- Nb2V3Mo (R-3m): DFT (r2SCAN) resistivity times mean free path along worst axis 22.6 ×10⁻¹⁶ Ω m²